monoclinic TaMo₂N in C2/m, monoclinic; MACE-MPA-0 (machine-learned potential) (remark: without LO-TO splitting); ω_max(Γ) 447 1/cm
monoclinic Ca₂InSi in P2₁/m, monoclinic; r2SCAN meta-GGA; λ at the reflectance dip 520 nm; dip reflectance 42 %
rhombohedral Ir₈O in R3̄m, rhombohedral; r2SCAN meta-GGA; theoretical bandgap energy 0.00 eV
cubic K₂ThTeO₆ in Fm3̄m, cubic; r2SCAN meta-GGA; avg. Bader vol. (K) 17.7 Å3; avg. Bader vol. (Th) 17.6 Å3; avg. Bader vol. (Te) 8.4 Å3; avg. Bader vol. (O) 14.8 Å3
rhombohedral ordered Zn₀.₆Hg₀.₄Te in R3m, rhombohedral, constrained to the Cd₃Hg₂Te₅ lattice; r2SCAN meta-GGA; wavenumber of the lowest-lying optical phonon at the Brillouin zone centre (negative if imaginary) 19.94 1/cm
orthorhombic Y₃Au₄In₂ in Amm2, orthorhombic; r2SCAN meta-GGA; D(EF) 0.59 per eV per atom
shirokshinite (K₀.₅Na₀.₅MgSi₂O₅F), under uniaxial strain of -4.5% in the [100] direction, other dimensions fixed; r2SCAN meta-GGA; strain energy Es 19.18 meV per atom; uniaxial normal stress (compression negative) -11.06 GPa
hexagonal CsCoMn₂O₆ in P6₃/mcm, hexagonal; r2SCAN+U; cell volume per atom 14.9 Å3/atom
Ca3Cu7Ga2 in C2/m, neutral Cu-on-Ga antisite, 36-atom cell, from the pure elements; SCAN+rVV10 (remark: doubtful: it includes the strain energy of another functional's geometry); E_form 0.69 eV
tetragonal Cs₂UI₂Cl₄ in I4/mmm, tetragonal; r2SCAN+U; opposite-spin valence band edge below the VBM 0.51 eV; absolute difference between majority- and minority-spin CBM energies 0.94 eV
triclinic CdAlGaSe₃Te in P1, triclinic, (100) biaxial strain, ε∥ = +3%, ε⊥ = 0; r2SCAN meta-GGA; wavenumber of the lowest-lying optical phonon at the Brillouin zone centre (negative if imaginary) 57.93 1/cm; average ε∞ 6.278; long-wavelength refractive index n∞ averaged over polarisation directions 2.506
hexagonal Nb₃B₂S in P6₃/mmc, hexagonal; r2SCAN meta-GGA; Re(ε) at 633 nm 2.2; imaginary part of the dielectric constant at a wavelength of 633 nm 20
triclinic Mn₃H₁₃P₇O₁₇ (001) surface in P1, triclinic; r2SCAN+U+rVV10; surface formation energy 0.06 J m⁻²
rhombohedral Ti₄CrC₅ (101̄10) surface in R3̄m, rhombohedral, outermost layer Ti₄CrC₅, subsurface Ti₄CrC₅; r2SCAN meta-GGA; surface formation energy 1.62 J m⁻²
rhombohedral ordered Hg₀.₂Mg₀.₈S₀.₄Te₀.₆ in R3m, rhombohedral; DFT (PBEsol); me* 0.10 m_0
hexagonal Rb₆BiSb in P6̄m2, hexagonal; r2SCAN+rVV10; formation energy -0.49 eV/atom
AlRuO4 in P21/c, at 300 K; r2SCAN meta-GGA; a-axis lattice thermal conductivity of a single 100 nm grain 13 W/(m K); κL along b in a single 100 nm grain 13 W/(m K); phonon thermal conductivity in the c direction inside one 100 nm grain 16 W/(m K)
orthorhombic Pb(N₃)Br in Pnma, orthorhombic; r2SCAN meta-GGA; band-gap shift per unit pressure -141 meV/GPa; theoretical dE_g/d ln V 3.74 eV; theoretical dE_g^dir/d ln V 2.78 eV; hydrostatic bulk modulus 26.5 GPa
rhombohedral diarsenic trioxide in R3m, rhombohedral, -1% [11̄00] uniaxial strain; SCAN+rVV10; me* 0.42 m_0
cubic disodium sulfide, missing Na atom; r2SCAN with HSE06 band edges (remark: further charges may be stable); zero-phonon line for electron capture in charge state 0 2.23 eV; lattice relaxation energy for electron capture by the 0 charge state 0.63 eV; mean phonon energy Eph for capture of an electron by the 0 charge state 27 meV; Huang–Rhys factor (lower bound) for electron capture in the 0 charge state 23.5; classical energy barrier to non-radiative electron capture by the defect in charge state 0 1.00 eV; peak emission energy Eem for electron capture at charge 0 (if radiative) 1.59 eV
tetragonal Li₂PtIn₈ in P4/mmm, tetragonal; the RPA on formation and cohesion (on r2SCAN's orbitals); E_coh (RPA) 2.81 eV/atom
AgPa3N4S2 in I-4m2; HSE06 hybrid DFT; εs 46.6
tetragonal actinium oxybromide in P4/nmm, tetragonal, mobile holes (h⁺); r2SCAN + SOC; peak τ-scaled power factor σS²/τ at 300 K under the constraint abs(S) ≥ 100 μV K⁻¹ 9.7 ×10¹⁰ W/(m K² s)
tetragonal K₂CsSbO₄ in I4̄, tetragonal; DSH; theoretical smallest valence-to-conduction band gap at the same k-point 6.930 eV